First-principles data

cotunnite hafnium oxide (Pnma, No. 62) was studied in BEEF-vdW, where its volume of the conventional unit cell (12 atoms) equals 121.2 Å³ and its volume per atom equals 10.10 Å³.
Y2AlBN4 (Cm) was studied in r2SCAN+rVV10, where its volume of the conventional unit cell equals 209.2 Å³, its number of formula units Z equals 2 and its volume per atom equals 13.08 Å³.
RhCoAu2 (C2/m) was studied in PBE, where its volume of the conventional unit cell equals 125.2 Å³, its number of formula units Z equals 2 and its volume per atom equals 15.65 Å³.
Within EAM (force field), Co3PtCu8Al2 (Pm, No. 6) is found to have a volume of the conventional unit cell of 174.3 Å³ and a number of atoms in the cell of 14.
NbReS2Te2 (Pmn2_1, No. 31) was studied in r2SCAN+D3(BJ), where its volume of the conventional unit cell equals 266.9 Å³ and its number of formula units Z equals 2.
Sc6NS5 (C2/m, No. 12) was studied in r2SCAN, where its volume of the conventional unit cell equals 401.0 Å³ and its number of formula units Z equals 2.
Within GFN1-xTB (tight binding), InGaN2 (Cm, No. 8) is found to have a volume of the conventional unit cell of 238.8 Å³ and a number of formula units Z of 4.
Within BEEF-vdW, FrIrF6 (R-3, No. 148) is found to have a volume of the conventional unit cell (hexagonal axes) of 485.3 Å³, a number of atoms in the cell of 24 and a volume per atom of 20.22 Å³.
Within SevenNet-0 (machine-learned potential), BaSrHfS4 (Cmmm, No. 65) is found to have a volume of the conventional unit cell (Z = 4) of 758.4 Å³.
Within r2SCAN+U, Ca4ZnFe3Si8O24 (P2, No. 3) is found to have a volume of the conventional unit cell (40 atoms) of 450.4 Å³ and a volume per atom of 11.26 Å³.
Within optPBE-vdW, Ta2NiRh3 (C2, No. 5) is found to have a volume of the conventional unit cell of 180.6 Å³ and a number of atoms in the cell of 12.
WRu3N4 (Pmm2, No. 25) was studied in PBEsol, where its volume of the conventional unit cell (8 atoms) equals 79.75 Å³.
Within r2SCAN, LuB2C2 (P4/mbm, No. 127) is found to have a volume of the conventional unit cell of 96.90 Å³ and a number of atoms in the cell of 10.
Within r2SCAN, La2Ni5Zn5 (Pmmm, No. 47) is found to have a volume of the conventional unit cell of 188.0 Å³ and a number of atoms in the cell of 12.
Au5Sn (C2/m) was studied in r2SCAN, where its volume of the conventional unit cell equals 221.4 Å³ and its number of formula units Z equals 2.
ferroelectric LiTaO3 (R3c) was studied in r2SCAN+D3(BJ)-ATM, where its volume of the conventional unit cell (hexagonal axes) equals 312.8 Å³ and its number of atoms in the cell equals 30.
Hf2AuAl3 (R-3m, No. 166) was studied in MACE-MPA-0 (machine-learned potential), where its volume of the conventional unit cell (hexagonal axes) equals 315.1 Å³ and its number of formula units Z equals 3.
Within PET-OMAD-S (machine-learned potential), Sr3HfTiO7 (I4mm, No. 107) is found to have a volume of the conventional unit cell (24 atoms) of 327.2 Å³.
Na2RuTaO6 (P2_1/c, No. 14) was studied in r2SCAN+rVV10, where its volume of the conventional unit cell (Z = 2) equals 222.8 Å³ and its volume per atom equals 11.14 Å³.
BaCaPH (P6_3mc, No. 186) was studied in PBEsol, where its volume of the conventional unit cell (Z = 2) equals 204.6 Å³ and its volume per atom equals 25.58 Å³.
Mg6Ti2NbPb3 (C2/m) was studied in MS-B86bl, where its volume of the conventional unit cell (Z = 2) equals 498.9 Å³ and its volume per atom equals 20.79 Å³.
VRh7 (Fm-3m, No. 225) was studied in OFR2, where its volume of the conventional unit cell (Z = 4) equals 430.1 Å³ and its volume per atom equals 13.44 Å³.
Y2Pd15Ag2 (R-3m) was studied in r2SCAN, where its volume of the conventional unit cell (hexagonal axes, 57 atoms) equals 964.4 Å³.
Within r2SCAN, MgAg6Cd (Fm-3m) is found to have a volume of the conventional unit cell (32 atoms) of 566.7 Å³ and a volume per atom of 17.71 Å³.